First-principles data

Al3PdNb12 [Pmmm] by r2SCAN => stiffness coefficient c11 296 GPa, stiffness coefficient c12 112 GPa, stiffness coefficient c13 116 GPa, stiffness coefficient c22 297 GPa, stiffness coefficient c23 113 GPa, stiffness coefficient c33 293 GPa
In3GaAl2N6 [C2], (100) surface, 9.9 Å film by HSE06 => avg. NN distance r_NN 1.924 angstrom, vertical distance between the film's topmost and bottommost nuclei 8.495 angstrom, minimum interatomic distance 1.793 angstrom
NpPaCd2O8 [Cmmm] by r2SCAN => hull distance 56 meV per atom, cohesive energy per atom 5.51 eV per atom, density ρ 7.89 g/cm3, heat of formation with spin-orbit effects included -2.575 eV per atom
YSmS2Br2 [Pmm2] by r²SCAN+rVV10 (remark: 4f levels left out) => hull distance 29 meV per atom, density ρ 4.31 g/cm3
K2NiZr2F12·6H2O [P21/c] by r²SCAN+U => a-axis hole effective mass 5.8 mₑ
Sc2BrCl3 [C2/m] by HSE06 => calculated electronic band gap of a single layer 0.91 eV
Cr2AlC(0001)/TmOI(001) stack by r²SCAN+rVV10 => smallest cross-interface atomic separation 2.65 angstrom, interfacial dipole 1.69 eV
Ca2Sc2CBi2 [I4/mmm] by HSE06 => calculated E_gap with SO coupling 0.00 eV
CrRh2S4 [P4122] by r2SCAN => chromium 3d occupation number per atom 4.8, occupied Cr 3d band center relative to the Fermi level -2.48 eV, rhodium 4d occupation number per atom 7.9, occupied Rh 4d band center relative to the Fermi level -2.80 eV, sulfur 3p occupation number per atom 4.4, occupied S 3p band center relative to the Fermi level -4.26 eV
Ir2NiCa7O12 [R32], at a temperature of 300 K by r²SCAN+U => a-axis phonon thermal conductivity κ_ph 1.7 W/(m K), κ_ph ∥ b 1.7 W/(m K), lattice thermal conductivity along [001] 2.6 W/(m K)
PtRhNi [Cmcm] by r2SCAN => DOS at E_F 1.06 per eV per atom
SnIrV [F-43m] by r2SCAN => compression modulus 180 GPa
Al7ZnLa2 [P-4m2] by r2SCAN => DOS at E_F 0.46 per eV per atom
Al4InAs4Sb [I-4m2] by GFN1-xTB (tight binding) => lowest zone-center optical phonon frequency (negative if imaginary) -38.21 cm-1
LiCs2PO4 [Cmc21], at a temperature of 300 K by r2SCAN => lattice thermal conductivity (k_L) 1.2 W/(m K), κ_L (isotopically pure) 1.2 W/(m K), polycrystalline lattice thermal conductivity (100 nm grain size) 0.96 W/(m K), lattice thermal diffusivity 0.67 mm²/s, ρc_v 1.73 MJ/(m³ K), anharmonic phonon line width in % of frequency (heat-capacity-weighted average) 4.2
Pb3Rb5Br12 [P-62m] by r²SCAN+rVV10 => DOS at E_F 0.41 per eV per atom
Sr3STe2 [P-3m1] by PBEsol => static dielectric constant κ 12.0
NbFeRuPt [Pmmm] by r2SCAN => imaginary part of the dielectric constant due to interband transitions at 3 eV 26, imaginary part of the dielectric constant due to interband transitions at 5 eV 9.3
La2GeS [R-3m] by r2SCAN => mean atomic volume 28.7 Å³/atom
Au2Sn2Sb [Cc] by r²SCAN+rVV10 => minimum gold–tin bond distance d_min 2.69 angstrom, minimum gold–antimony bond distance d_min 2.76 angstrom
Ag8Sr3 [Immm] by r2SCAN => imaginary part of the dielectric constant due to interband transitions at 0.5 eV 65, imaginary part of the dielectric constant due to interband transitions at 0.75 eV 36, imaginary part of the dielectric constant due to interband transitions at 1 eV 25, imaginary part of the dielectric constant due to interband transitions at 1.25 eV 27, imaginary part of the dielectric constant due to interband transitions at 1.5 eV 17, imaginary part of the dielectric constant due to interband transitions at 2 eV 8.9
Al5AgTe8 [P-42m], p-type conduction by HSE06 + SOC => maximum PF/τ at 300 K 20 ×10¹⁰ W/(m K² s), maximum PF/τ at 600 K 43 ×10¹⁰ W/(m K² s), maximum PF/τ at 900 K 58 ×10¹⁰ W/(m K² s)
Al2Pt2Co2TiTa [Pmm2], SL with (m, n) = (1, 1) by PBEsol => calculated energy gap 0.00 eV
TlLaIn2Cl6 [R3] by r²SCAN+rVV10 => principal EFG component V_zz at the Tl site 2.99 ×10²¹ V/m², EFG asymmetry (Tl) 0.00, principal EFG component V_zz at the La site 5.81 ×10²¹ V/m², EFG asymmetry (La) 0.00, magnitude of C_Q(La) 29.0 MHz, highest ν_NQR(La) 6.20 MHz
Cd5HgO6(131) surface [C2/m], terminated by Cd5HgO6 over Cd5HgO6 by r2SCAN => tensile surface stress τ averaged over in-plane directions 2.4 N/m
MnPb2NaF11 [C2/m] by r²SCAN+U => electron m* (∥ c) 0.55 mₑ, electron effective mass along the b axis 0.65 mₑ, effective electron mass along a* 0.90 mₑ
MnCsP4O12 [P21] by r²SCAN+U and HSE06 => static dielectric constant κ 5.9
Mg2K2AsP [P4mm], magnesium-on-potassium antisite defect (MgK), 1b site (0.5, 0.5, 0.28) by r²SCAN+rVV10 with HSE06 band edges => unpaired electron count at charge +1 0.00, unpaired electron count at charge 0 1, unpaired electron count at charge -1 0.00
tungstenite (WS2) [P63/mmc], tungsten–sulfur divacancy (VW–VS) by HSE06 (remark: v_W(-3) may not be converged) => E_b for n-type limit, E_F = E_c (positive means attraction) 1.50 eV
Ta5BSn3 [P63/mcm], at the lattice parameters of Zr5BSn3 by r2SCAN => DOS near E_F (about ±0.4 eV) 0.610 states/eV per atom
ZnCo2Hf2 [Immm] by r2SCAN => stiffness coefficient c44 38.2 GPa, stiffness coefficient c55 64.8 GPa, stiffness coefficient c66 66.8 GPa
Na2C2 [I41/acd] by r2SCAN => m_h (∥ ab) 3.7 mₑ, m_h* (∥ c) 8.3 mₑ